Calculated properties

With r²SCAN+U, we obtain for Bi2FeTiO6 (P1) (at 300 K) a frequency below which phonons contribute 50% of κL in 100 nm grains of 46 1/cm and a frequency below which phonons contribute 90% of κL in 100 nm grains of 237 1/cm.

With r²SCAN+U, we obtain for MnNiMg6O8 (P4/mmm, no. 123) (at T = 300 K) a frequency below which phonons contribute 50% of κL in 100 nm grains of 168 1/cm and a frequency below which phonons contribute 90% of κL in 100 nm grains of 350 1/cm.

With DFT-r2SCAN, we obtain for TaSr3NaO6 (R-3c, no. 167) (at T = 600 K) a frequency below which phonons contribute 50% of κL in 100 nm grains of 67 1/cm and a frequency below which phonons contribute 90% of κL in 100 nm grains of 226 1/cm.

With r²SCAN+U, we obtain for WO2F (C2/c, no. 15) (at T = 600 K) a frequency below which phonons contribute 50% of κL in 100 nm grains of 109 1/cm and a frequency below which phonons contribute 90% of κL in 100 nm grains of 370 1/cm.

Calculations on Mg2(BO3)F (Pnma) (at 300 K) with DFT-r2SCAN yield a frequency below which phonons contribute 50% of κL in 100 nm grains of 145 1/cm and a frequency below which phonons contribute 90% of κL in 100 nm grains of 291 1/cm.

Calculations on Ca5BaTe6 (C2/m, no. 12) (at T = 600 K) with r²SCAN+rVV10 yield a frequency below which phonons contribute 50% of κL in 100 nm grains of 47 1/cm and a frequency below which phonons contribute 90% of κL in 100 nm grains of 94 1/cm.

With DFT-r2SCAN, we obtain for TmSeO3Cl (Pnma, no. 62) (at T = 300 K) a frequency below which phonons contribute 50% of κL in 100 nm grains of 48 1/cm and a frequency below which phonons contribute 90% of κL in 100 nm grains of 170 1/cm.

With r²SCAN+U, we obtain for GaVF6 (R-3) (at 600 K) a frequency below which phonons contribute 50% of κL in 100 nm grains of 91 1/cm and a frequency below which phonons contribute 90% of κL in 100 nm grains of 353 1/cm.

With DFT-r2SCAN, we obtain for SrSi7N10 (Pc, no. 7) (at T = 600 K) a frequency below which phonons contribute 50% of κL in 100 nm grains of 306 1/cm and a frequency below which phonons contribute 90% of κL in 100 nm grains of 611 1/cm.

Calculations on Cu2O3 (copper(III) oxide) (R-3c, no. 167) (at T = 300 K) with DFT-r2SCAN yield a frequency below which phonons contribute 50% of κL in 100 nm grains of 137 1/cm and a frequency below which phonons contribute 90% of κL in 100 nm grains of 268 1/cm.

With r²SCAN+U, we obtain for NbFeNi2O6 (R3, no. 146) (at T = 300 K) a frequency below which phonons contribute 50% of κL in 100 nm grains of 100 1/cm and a frequency below which phonons contribute 90% of κL in 100 nm grains of 213 1/cm.

With r²SCAN+rVV10, we obtain for ZnHgTe2 (Pna21, no. 33) (at T = 300 K) a frequency below which phonons contribute 50% of κL in 100 nm grains of 35 1/cm and a frequency below which phonons contribute 90% of κL in 100 nm grains of 82 1/cm.

With r²SCAN+rVV10, we obtain for MgSb2F12 (C2) (at 300 K) a frequency below which phonons contribute 50% of κL in 100 nm grains of 55 1/cm and a frequency below which phonons contribute 90% of κL in 100 nm grains of 214 1/cm.

Calculations on Ba2CoMoO6 (Fm-3m) (at 600 K) with r²SCAN+U yield a frequency below which phonons contribute 50% of κL in 100 nm grains of 83 1/cm and a frequency below which phonons contribute 90% of κL in 100 nm grains of 362 1/cm.

With DFT-r2SCAN, we obtain for Ga2O3 (P63/mmc) (at 300 K) a frequency below which phonons contribute 50% of κL in 100 nm grains of 136 1/cm and a frequency below which phonons contribute 90% of κL in 100 nm grains of 298 1/cm.

With DFT-r2SCAN, we obtain for olivine iron germanium sulfide (at T = 600 K) a frequency below which phonons contribute 50% of κL in 100 nm grains of 55 1/cm and a frequency below which phonons contribute 90% of κL in 100 nm grains of 127 1/cm.

Calculations on La2N2Se (C2/c) (at 600 K) with DFT-r2SCAN yield a frequency below which phonons contribute 50% of κL in 100 nm grains of 63 1/cm and a frequency below which phonons contribute 90% of κL in 100 nm grains of 253 1/cm.

Calculations on YLa3S6 (R-3, no. 148) (at T = 600 K) with r²SCAN+rVV10 yield a frequency below which phonons contribute 50% of κL in 100 nm grains of 42 1/cm and a frequency below which phonons contribute 90% of κL in 100 nm grains of 112 1/cm.

With DFT-r2SCAN, we obtain for W2CuYbO8 (P2/c, no. 13) (at T = 300 K) a frequency below which phonons contribute 50% of κL in 100 nm grains of 56 1/cm and a frequency below which phonons contribute 90% of κL in 100 nm grains of 276 1/cm.

Calculations on Pd2La2O5 (P42/m, no. 84) (at T = 300 K) with DFT-r2SCAN yield a frequency below which phonons contribute 50% of κL in 100 nm grains of 75 1/cm and a frequency below which phonons contribute 90% of κL in 100 nm grains of 192 1/cm.

With DFT-r2SCAN, we obtain for EuClF (P4/nmm) (at 300 K) a frequency below which phonons contribute 50% of κL in 100 nm grains of 68 1/cm and a frequency below which phonons contribute 90% of κL in 100 nm grains of 243 1/cm.

Calculations on K2S2 (potassium disulfide) (P-62m, no. 189) (at T = 300 K) with r²SCAN+rVV10 yield a frequency below which phonons contribute 50% of κL in 100 nm grains of 62 1/cm and a frequency below which phonons contribute 90% of κL in 100 nm grains of 122 1/cm.

Calculations on AuLaO3 (Pbcm, no. 57) (at T = 600 K) with DFT-r2SCAN yield a frequency below which phonons contribute 50% of κL in 100 nm grains of 62 1/cm and a frequency below which phonons contribute 90% of κL in 100 nm grains of 153 1/cm.

With r²SCAN+U, we obtain for CsCrC2O6 (R-3, no. 148) (at T = 300 K) a frequency below which phonons contribute 50% of κL in 100 nm grains of 100 1/cm and a frequency below which phonons contribute 90% of κL in 100 nm grains of 252 1/cm.

With DFT-r2SCAN, we obtain for BeZnS2 (R3m, no. 160) (at T = 300 K) a frequency below which phonons contribute 50% of κL in 100 nm grains of 111 1/cm and a frequency below which phonons contribute 90% of κL in 100 nm grains of 231 1/cm.

With r²SCAN+U, we obtain for Ba2FeNbO6 (P63/mmc) (at 300 K) a frequency below which phonons contribute 50% of κL in 100 nm grains of 66 1/cm and a frequency below which phonons contribute 90% of κL in 100 nm grains of 238 1/cm.

With r²SCAN+U, we obtain for MoVF6 (R-3, no. 148) (at T = 600 K) a frequency below which phonons contribute 50% of κL in 100 nm grains of 73 1/cm and a frequency below which phonons contribute 90% of κL in 100 nm grains of 270 1/cm.

With r²SCAN+U, we obtain for Cr2ZnO6 (C2/m, no. 12) (at T = 300 K) a frequency below which phonons contribute 50% of κL in 100 nm grains of 109 1/cm and a frequency below which phonons contribute 90% of κL in 100 nm grains of 628 1/cm.

With r²SCAN+U, we obtain for Mo3InLiO8 (P3m1, no. 156) (at T = 600 K) a frequency below which phonons contribute 50% of κL in 100 nm grains of 100 1/cm and a frequency below which phonons contribute 90% of κL in 100 nm grains of 213 1/cm.

Calculations on BeCd3S4 (I-42m, no. 121) (at T = 300 K) with DFT-r2SCAN yield a frequency below which phonons contribute 50% of κL in 100 nm grains of 48 1/cm and a frequency below which phonons contribute 90% of κL in 100 nm grains of 95 1/cm.

Calculations on MgWO4 (magnesium tungstate) (C2/c, no. 15) (at T = 600 K) with r²SCAN+rVV10 yield a frequency below which phonons contribute 50% of κL in 100 nm grains of 71 1/cm and a frequency below which phonons contribute 90% of κL in 100 nm grains of 448 1/cm.

Calculations on V2ScAgO7 (C2, no. 5) (at T = 300 K) with DFT-r2SCAN yield a frequency below which phonons contribute 50% of κL in 100 nm grains of 104 1/cm and a frequency below which phonons contribute 90% of κL in 100 nm grains of 342 1/cm.